Simulation summary

Task: estimate the r2SCAN+rVV10 result for trigonal NiCuIn3 (P3m1).
Answer: magnetic moment 0.00 μB per formula unit

Q: What does DFT-r2SCAN give for tetragonal Mg5Pt6Pb (P4/nmm)?
A: The total magnetic moment is 0.00 μB per formula unit.

Task: estimate the DFT-r2SCAN result for Ag3V4S8 (Cm).
Answer: total magnetic moment 7.00 μB/formula unit

Task: estimate the DFT-r2SCAN result for cubic Fe7InCN (F-43m) (remark: another spin order may be lower).
Answer: magnetic moment 17.06 μB per formula unit

Q: What does DFT-PBEsol give for tetragonal Hf3NbCu4 (P4/mmm) (remark: doubtful)?
A: The total magnetization per formula unit is 0.35 μB.

Q: What does DFT-r2SCAN give for trigonal NaMnNi2P2 (P-3m1)?
A: The total spin moment is 0.00 μB per formula unit.

Q: What does DFT-r2SCAN give for orthorhombic PaVO5 (Pnma)?
A: The net moment is 0.00 μB/formula unit.

Task: estimate the r2SCAN+U result for monoclinic NiTiMoO6 (C2/c) (remark: the magnetic order is undecided).
Answer: net magnetic moment 2.00 μB per formula unit

Q: What does r2SCANh give for orthorhombic SrZrO3 (Pnma)?
A: The magnetic moment is 0.00 μB/formula unit.

Q: What does SCAN give for trigonal Ti2Os (P-3m1)?
A: The total spin moment is 1.28 μB/formula unit.

Task: estimate the DFT-r2SCAN result for Ti3PdZn4 (Pmmn).
Answer: magnetic moment 0.00 μB/formula unit

Q: What does DFT-r2SCAN give for tetragonal NaZnSb (P4/nmm)?
A: The magnetic moment per formula unit is 0.00 μB.

Task: estimate the r2SCAN+rVV10 result for K2LiBP2 (P21/c).
Answer: net magnetic moment 0.00 μB/formula unit

Task: estimate the r2SCAN+rVV10 result for cubic KBiF6 (Ia-3).
Answer: magnetic moment 0.00 μB/formula unit

Q: What does r2SCAN+D4 give for monoclinic Ag2HgS2 (C2/m)?
A: The total spin moment is 0.00 μB per formula unit.

Q: What does DFT-r2SCAN give for orthorhombic Mn3Co2Ni7 (Pmmm) (remark: another spin order may be lower)?
A: The total magnetic moment is 18.29 μB per formula unit.

Q: What does r2SCAN+U+rVV10 give for monoclinic MoSiI2Br5 (P2_1)?
A: The magnetic moment is 0.00 μB/formula unit.

Q: What does r2SCAN+U give for rhombohedral BiUO4 (R-3m)?
A: The magnetic moment per formula unit is 1.00 μB.

Q: What does DFT-r2SCAN give for monoclinic Fe7Sn7F34 (C2/m) (remark: not the ground state)?
A: The total spin moment is 34.00 μB per formula unit.

Q: What does r2SCAN+rVV10 give for tetragonal Cs2NiSe16 (P42_12)?
A: The total magnetization per formula unit is 0.00 μB.

Task: estimate the r2SCAN+rVV10 result for monoclinic Na3Cu26 (P2_1/m).
Answer: total spin moment 0.00 μB/formula unit

Q: What does DFT-r2SCAN give for monoclinic Gd3Bi2O8 (Cm)?
A: The magnetic moment is 0.00 μB per formula unit.

Task: estimate the DFT (LDA) result for rhombohedral Mn2Cr3AlS8 (R-3m) (remark: other calculations of this phase find no net moment).
Answer: net moment 1.01 μB/formula unit

Q: What does r2SCAN+U+rVV10 give for monoclinic CaCu6O8 (C2/m)?
A: The magnetic moment is 0.00 μB per formula unit.